Simulation summary

Crystal	Space group	Method	E_form [eV atom⁻¹]
tetragonal AgTlI2	I4/mcm, tetragonal	hybrid DFT (HSE06)	-0.6